Simulation summary

* Cu7Co in No. 187: r2SCAN meta-GGA density 8.382 g/cc, average nearest-neighbour interatomic distance 2.353 angstrom, a 4.003 angstrom, length of lattice vector c 7.192 angstrom, mean distance d_avg of the 11 nearest atoms from the Co site 2.486 angstrom
* Ga2Te3 in No. 9, temperature: 300: Boltzmann equation in r2SCAN+rVV10 average lattice thermal conductivity at 300 K from the Boltzmann transport equation with r2SCAN 3.30 W/m·K, smallest principal value of the lattice thermal conductivity tensor at 300 K from the Boltzmann transport equation with r²SCAN 2.55 W/m·K, ratio of maximum to minimum directional lattice thermal conductivity at 300 K from the Boltzmann transport equation with the r2SCAN functional 1.52, mean phonon Γ/ω at 300 K (r2SCAN BTE) 1.07 %, ratio of coherence conductivity κc to total lattice thermal conductivity κL at 300 K (BTE with the r2SCAN functional) 1.96 % [observed: Ga2Te3 (F-43m): thermal conductivity 0.013 W/(cm K), or 1.3 W/(m K)]